First-principles data

boron nitride (0001) (P63/mmc) on molybdenum diselenide (0001) (P63/mmc)
functional: r2SCAN+rVV10
work of separation: 0.352 J/m²
shortest distance across: 3.47 Å
interface dipole: -0.220 eV

potassium chloride (100) (Fm-3m) on potassium tetrachloropalladate(II) (001) (P4/mmm)
functional: r2SCAN+rVV10
work of separation: 0.211 J/m²
shortest distance across: 3.02 Å
interface dipole: 1.23 eV